Task: estimate the r2SCAN+U result for orthorhombic Sr3Mn2AmO8 in Amm2.
Answer: net magnetic moment 0.93 μB per atom

Task: estimate the r2SCAN+U result for monoclinic Eu2Co3O8 in C2/m.
Answer: net magnetic moment 0.00 μB per atom

Task: estimate the DFT-PBEsol result for Sc6CoNi in Cmmm (remark: doubtful).
Answer: net magnetic moment 0.06 μB per atom

Q: What does r2SCAN+U give for trigonal Rb3ZnMn2F9 in P-3m1?
A: The net magnetic moment is 0.00 μB per atom.

In the lab, MnPtSn (F-43m) shows a saturation moment per atom of 1.17 μB (C1b).
Q: What does rVV10 give for half-Heusler MnPtSn in F-43m?
A: The net magnetic moment is 1.20 μB per atom.

Q: What does r2SCANh give for Rh3IrW2O12 in Cmm2?
A: The net magnetic moment is 0.00 μB per atom.

Task: estimate the DFT (r2SCAN) result for orthorhombic V5Mn2Zn3 in Pmma (remark: the magnetic order is undecided).
Answer: net magnetic moment 0.05 μB per atom

Task: estimate the DFT (r2SCAN) result for tetragonal FeNi2Ga3 in P4/mmm.
Answer: net magnetic moment 0.00 μB per atom

Task: estimate the DFT (r2SCAN) result for Nb2Fe3Ga in P63/mmc.
Answer: net magnetic moment 0.00 μB per atom

Task: estimate the DFT (r2SCAN) result for triclinic Pt2WO5 in P1 (remark: the magnetic order is undecided).
Answer: net magnetic moment 0.03 μB per atom

Task: estimate the r2SCAN+D4 result for trigonal WSeS (tungsten sulfoselenide) in P-3m1.
Answer: net magnetic moment 0.00 μB per atom

Task: estimate the r2SCAN+rVV10 result for tetragonal NaTeOF5 (sodium teflate) in P4/n.
Answer: net magnetic moment 0.00 μB per atom

Task: estimate the DFT (r2SCAN) result for tetragonal Ce2CuO4 in I4/mmm.
Answer: net magnetic moment 0.20 μB per atom

Task: estimate the DFT (r2SCAN) result for hexagonal Fe6AlGaB in P-6 (spins ferromagnetic).
Answer: net magnetic moment 1.66 μB per atom

Task: estimate the r2SCAN+rVV10 result for rhombohedral InSn2As in R3m.
Answer: net magnetic moment 0.00 μB per atom

Q: What does PBEsol+SOC give for Pr2Ti2O5S2 in I4/mmm?
A: The net magnetic moment is 0.35 μB per atom.